DFT results

According to DFT (r2SCAN), Mg$_{4}$Ti$_{7}$VO$_{16}$ (magnesium titanium vanadium oxide) (No. 166) has a mass density of 4.04 g/cm3, a ΔE vs. competing phases of 4 meV atom⁻¹, a cohesion energy of 6.28 eV/atom and a density of states at the Fermi energy of 0.18 per eV per atom.

According to revTPSS, ZrTa$_{2}$C$_{3}$ (zirconium tantalum carbide) (No. 164) has a mass density of 11.70 g/cm3 and a density of states at the Fermi energy of 0.28 per eV per atom.

At the DFT (r2SCAN) level, Pt3Rh (Pm-3m) shows a mass density of 19.18 g/cm3, a mean nearest-neighbour distance of 2.762 angstrom, a lattice parameter along the a axis of 3.906 angstrom and a mean Rh-site bond distance (CN = 12) of 2.762 angstrom.

As measured, PdSe2 (distorted pyrite-type orthorhombic, Pbca) has a density of 6.77 g/cm³. At the r2SCAN+rVV10 level, PdSe2 (Pa-3) shows a mass density of 7.35 g/cm3, a cohesion energy of 3.58 eV/atom and a density of states at the Fermi energy of 0.588 per eV per atom.